According to DFT-r2SCAN, Rh2Sr5 in C2/c, #15 has an elastic constant (C46) of -0.7 GPa. At the DFT-r2SCAN level, MgFe2RuC in P4/mmm shows an elastic constant (C11) of 308 GPa, an elastic constant (C12) of 82.8 GPa, an elastic constant (C13) of 83.5 GPa, an elastic constant (C33) of 426 GPa, an elastic constant (C44) of 85.0 GPa and an elastic constant (C66) of 71.8 GPa. At the DFT-r2SCAN level, La3AgGa3 in C2/m shows an elastic constant (C46) of -2.5 GPa. At the r²SCAN+rVV10 level, C16H24CoKO10 in R3, #146 shows an elastic constant (C11) of 19.0 GPa, an elastic constant (C12) of 8.3 GPa, an elastic constant (C13) of 8.0 GPa, an elastic constant (C33) of 17.3 GPa, an elastic constant (C44) of 2.2 GPa and an elastic constant (C14) of -0.1 GPa. According to r²SCAN+U, Ir3CoBa2O12 in C2/m, #12 has an elastic constant (C11) of 213 GPa, an elastic constant (C23) of 75.6 GPa and an elastic constant (C33) of 204 GPa. According to DFT-r2SCAN, AgNiMg4La2 in Amm2, #38 has an elastic constant (C44) of 24.4 GPa, an elastic constant (C55) of 28.5 GPa and an elastic constant (C66) of 45.1 GPa. At the r²SCAN+rVV10 level, Bi4InS7 in Cm shows an elastic constant (C46) of -2.4 GPa. According to r²SCAN+rVV10, C9H9ClN2O2 in P-1, #2 has an elastic constant (C24) of 3.1 GPa, an elastic constant (C25) of 0.0 GPa, an elastic constant (C26) of -3.2 GPa, an elastic constant (C34) of -4.4 GPa, an elastic constant (C35) of -7.3 GPa and an elastic constant (C36) of 2.2 GPa. According to r²SCAN+rVV10, C24H22K2O12P4 in P-1, #2 has an elastic constant (C45) of 2.6 GPa, an elastic constant (C46) of -0.2 GPa and an elastic constant (C56) of -0.7 GPa. At the DFT-r2SCAN level, Ag2F5 in C2/m, #12 shows an elastic constant (C46) of 8.0 GPa. According to r²SCAN+rVV10, BiBa6Sb2As in P2_1/c, #14 has an elastic constant (C11) of 37.4 GPa, an elastic constant (C12) of 23.0 GPa, an elastic constant (C13) of 16.4 GPa, an elastic constant (C22) of 55.1 GPa, an elastic constant (C23) of 17.4 GPa and an elastic constant (C33) of 26.8 GPa. According to DFT-r2SCAN, alpha-Ga4GeO8 has an elastic constant (C44) of 77.5 GPa, an elastic constant (C55) of 70.1 GPa, an elastic constant (C66) of 98.7 GPa, an elastic constant (C15) of -27.3 GPa, an elastic constant (C25) of -12.8 GPa and an elastic constant (C35) of -16.0 GPa. At the r²SCAN and HSE06 level, KCuCO3F in Pmc2_1, #26 shows an elastic constant (C44) of 36.2 GPa, an elastic constant (C55) of 18.8 GPa and an elastic constant (C66) of 15.3 GPa. At the r²SCAN+rVV10 level, Ag2BaSiTeSe3 in P1, #1 shows an elastic constant (C24) of -5.7 GPa, an elastic constant (C25) of 5.2 GPa, an elastic constant (C26) of -7.1 GPa, an elastic constant (C34) of -3.8 GPa, an elastic constant (C35) of 9.0 GPa and an elastic constant (C36) of -1.5 GPa. According to DFT-r2SCAN, Pd2Se in C2/c, #15 has an elastic constant (C44) of 42.8 GPa, an elastic constant (C55) of 54.6 GPa, an elastic constant (C66) of 17.8 GPa, an elastic constant (C15) of -28.0 GPa, an elastic constant (C25) of -22.4 GPa and an elastic constant (C35) of 27.7 GPa. At the r²SCAN+rVV10 level, BaKPS4 in Pnma, #62 shows an elastic constant (C11) of 23.0 GPa, an elastic constant (C12) of 6.1 GPa, an elastic constant (C13) of 22.5 GPa, an elastic constant (C22) of 58.2 GPa, an elastic constant (C23) of 13.4 GPa and an elastic constant (C33) of 38.0 GPa. At the DFT-r2SCAN level, VSb2 in C2/m, #12 shows an elastic constant (C46) of 7.2 GPa. At the DFT-r2SCAN level, AlCu3Ca2Ge4 in P-4m2, #115 shows an elastic constant (C11) of 138 GPa, an elastic constant (C12) of 55.8 GPa, an elastic constant (C13) of 52.5 GPa, an elastic constant (C33) of 170 GPa, an elastic constant (C44) of 48.1 GPa and an elastic constant (C66) of 43.8 GPa. According to r²SCAN+rVV10, BiLa6Sb2As3 in C2/m, #12 has an elastic constant (C11) of 142 GPa, an elastic constant (C12) of 22.6 GPa, an elastic constant (C13) of 25.0 GPa, an elastic constant (C22) of 109 GPa, an elastic constant (C23) of 56.9 GPa and an elastic constant (C33) of 107 GPa. At the r²SCAN+U+rVV10 level, CoH10P4O16 in P-1, #2 shows an elastic constant (C45) of -0.5 GPa, an elastic constant (C46) of -1.3 GPa and an elastic constant (C56) of 1.2 GPa. According to DFT-r2SCAN, Fe3Sm4B6 in C2/m, #12 has an elastic constant (C44) of 6.1 GPa, an elastic constant (C55) of 22.7 GPa, an elastic constant (C66) of 115 GPa, an elastic constant (C15) of -15.9 GPa, an elastic constant (C25) of -1.0 GPa and an elastic constant (C35) of 20.2 GPa. According to r²SCAN+rVV10, Cd2P2Se6 in R-3, #148 has an elastic constant (C15) of 2.7 GPa. According to DFT-r2SCAN, Nb2O13Se4 in Pc, #7 has an elastic constant (C46) of -5.7 GPa. According to r²SCAN+rVV10, MnSrBaTe3 in Cmcm, #63 (remark: elastically unstable) has an elastic constant (C11) of 62.9 GPa, an elastic constant (C12) of 24.7 GPa, an elastic constant (C13) of 12.2 GPa, an elastic constant (C22) of 42.7 GPa, an elastic constant (C23) of 15.0 GPa and an elastic constant (C33) of 43.0 GPa. According to DFT-r2SCAN, Cu9BaSi4 in I4/mcm, #140 has an elastic constant (C11) of 223 GPa, an elastic constant (C12) of 99.1 GPa, an elastic constant (C13) of 71.3 GPa, an elastic constant (C33) of 244 GPa, an elastic constant (C44) of 78.3 GPa and an elastic constant (C66) of 79.3 GPa. According to DFT-r2SCAN, Mo6YbS8 in R-3, #148 has an elastic constant (C11) of 97.0 GPa, an elastic constant (C12) of 53.5 GPa, an elastic constant (C13) of 52.1 GPa, an elastic constant (C33) of 212 GPa, an elastic constant (C44) of 39.2 GPa and an elastic constant (C14) of 8.0 GPa. According to DFT-r2SCAN, Ni4MnY in Cmmm, #65 has an elastic constant (C44) of 55.0 GPa, an elastic constant (C55) of 88.9 GPa and an elastic constant (C66) of 58.1 GPa. According to r²SCAN+rVV10, RbSb2 in C2/m has an elastic constant (C44) of 8.4 GPa, an elastic constant (C55) of 6.7 GPa, an elastic constant (C66) of 7.2 GPa, an elastic constant (C15) of 1.8 GPa, an elastic constant (C25) of 1.3 GPa and an elastic constant (C35) of -2.5 GPa. According to DFT-r2SCAN, Rh5AuIn4 in P4/mmm has an elastic constant (C11) of 227 GPa, an elastic constant (C12) of 148 GPa, an elastic constant (C13) of 149 GPa, an elastic constant (C33) of 230 GPa, an elastic constant (C44) of 91.4 GPa and an elastic constant (C66) of 94.9 GPa. At the r²SCAN+rVV10 level, Ta2OTe4Br10 in P-1, #2 shows an elastic constant (C11) of 28.9 GPa, an elastic constant (C12) of 11.9 GPa, an elastic constant (C13) of 11.2 GPa, an elastic constant (C22) of 31.5 GPa, an elastic constant (C23) of 17.9 GPa and an elastic constant (C33) of 26.6 GPa. At the DFT-r2SCAN level, Co2Fe2V2GeSi in P-4m2, #115 shows an elastic constant (C11) of 394 GPa, an elastic constant (C12) of 109 GPa, an elastic constant (C13) of 187 GPa, an elastic constant (C33) of 315 GPa, an elastic constant (C44) of 143 GPa and an elastic constant (C66) of 66.2 GPa. According to DFT-r2SCAN, RuO2 in P2_1/c, #14 has an elastic constant (C46) of -14.1 GPa.